First-principles data

Task: estimate the PBEsol+DMFT result for CrC (chromium monocarbide) (Cmcm, #63) (with the lattice vectors of CrB).
Answer: largest lasting magnetic moment of any d shell in the paramagnetic regime 0.346 μ_B, largest instantaneous d-shell magnetic moment 1.903 μ_B and effective mass enhancement 1.341

Q: What does PBEsol+DMFT give for Ni2Se (Cmcm, #63) (+1% uniaxial strain parallel to [001])?
A: The largest lasting magnetic moment of any d shell in the paramagnetic regime is 0.170 μ_B, the largest instantaneous d-shell magnetic moment is 1.039 μ_B and the effective mass enhancement is 1.583.

Q: What does PBEsol+DMFT give for Gd2CoAl4Si2 (I4/mmm, #139) (shear strain of +4.5% between the [110] and [001] directions)?
A: The largest lasting magnetic moment of any d shell in the paramagnetic regime is 0.055 μ_B, the largest instantaneous d-shell magnetic moment is 1.291 μ_B and the effective mass enhancement is 1.047.

Task: estimate the PBEsol+DMFT result for a neutral N vacancy defect in Mo2N (dimolybdenum nitride) (Pmmn, #59) (simulation box of 24 atoms).
Answer: largest lasting magnetic moment of any d shell in the paramagnetic regime 0.106 μ_B and largest instantaneous d-shell magnetic moment 1.772 μ_B

Task: estimate the PBEsol+DMFT result for Co2FeAl (Fm-3m, #225) ((110) biaxial strain, ε = +0.8%).
Answer: largest lasting magnetic moment of any d shell in the paramagnetic regime 2.543 μ_B and largest instantaneous d-shell magnetic moment 2.761 μ_B

Q: What does PBEsol+DMFT give for MgMnSi (P4/nmm, #129) (ε = +2.4% along [001], all other strain components zero)?
A: The largest lasting magnetic moment of any d shell in the paramagnetic regime is 1.836 μ_B and the largest instantaneous d-shell magnetic moment is 2.532 μ_B.

Q: What does PBEsol+DMFT give for Mn3Ge (I4/mmm)?
A: The largest lasting magnetic moment of any d shell in the paramagnetic regime is 2.090 μ_B and the largest instantaneous d-shell magnetic moment is 2.683 μ_B.